Calculated properties

With r²SCAN, we obtain for W2Mo8Cr (C2/m) a magnetization M of 0.00 μ_B/atom. With r²SCAN, we obtain for the (010) face of orthorhombic EuCuIn4 (Cmcm) (In termination above Eu) a workfunction of 3.76 eV.